First-principles data

glassy Zr18.18Al18.18O63.64, Nb at the Al position, ⟨…⟩ over sites | DFT-HSE06 (remark: this method missed its lab check; a learned potential made the glass) | vertical CTL (0 → +1) vs. VBM: 2.91 eV | vertical charge transition level below the CBM, charge 0 to +1: 2.33 eV | vertical CTL (-1 → 0) vs. VBM: 3.39 eV | vertical charge transition level below the CBM, charge -1 to 0: 1.94 eV
glassy Hf33.33O66.67, Au interstitial, ⟨…⟩ over sites | DFT-HSE06 (remark: this method missed its lab check; a learned potential made the glass) | vertical CTL (+1 → +2) vs. VBM: -0.02 eV | vertical charge transition level below the CBM, charge +1 to +2: 5.66 eV | vertical CTL (+1 → 0) vs. VBM: 5.37 eV | vertical charge transition level below the CBM, charge +1 to 0: 0.26 eV | vertical CTL (0 → +1) vs. VBM: 2.09 eV | vertical charge transition level below the CBM, charge 0 to +1: 3.56 eV
glassy Al25Hf12.5O62.5, Ge at the Al position, ⟨…⟩ over sites | DFT-HSE06 (remark: this method missed its lab check; a learned potential made the glass) | vertical CTL (0 → +1) vs. VBM: 1.88 eV | vertical charge transition level below the CBM, charge 0 to +1: 3.85 eV | vertical CTL (0 → -1) vs. VBM: 5.31 eV | vertical charge transition level below the CBM, charge 0 to -1: 0.42 eV | vertical CTL (-1 → 0) vs. VBM: 1.32 eV | vertical charge transition level below the CBM, charge -1 to 0: 4.41 eV
glassy Al42.86N14.29O42.86, vacant Al site, ⟨…⟩ over sites | DFT-HSE06 (remark: this method missed its lab check in oxides; a learned potential made the glass) | vertical CTL (-3 → -2) vs. VBM: 1.23 eV | vertical charge transition level below the CBM, charge -3 to -2: 3.27 eV
amorphous Ta2O5, Al on Ta's site, mean over sites | DFT-HSE06 (remark: this method missed its lab check; a learned potential made the glass) | vertical CTL (-1 → -2) vs. VBM: 3.07 eV | vertical charge transition level below the CBM, charge -1 to -2: 1.81 eV
amorphous ZrO2, interstitial Au, mean over sites | DFT-HSE06 (remark: this method missed its lab check; a learned potential made the glass) | vertical CTL (-1 → 0) vs. VBM: 2.04 eV | vertical charge transition level below the CBM, charge -1 to 0: 3.17 eV
glassy Si42.86N57.14 (at.%), Ru interstitial, ⟨…⟩ over sites | DFT-HSE06 (remark: this method missed its lab check in oxides; a learned potential made the glass; often inside a band) | vertical CTL (+2 → +3) vs. VBM: -0.75 eV | vertical charge transition level below the CBM, charge +2 to +3: 4.91 eV
glassy In40O60, Y at the In position, ⟨…⟩ over sites | DFT-HSE06 (remark: this method missed its lab check; a learned potential made the glass; only 1 of 6 sites gave a value) | vertical CTL (0 → +1) vs. VBM: -0.25 eV | vertical charge transition level below the CBM, charge 0 to +1: 2.35 eV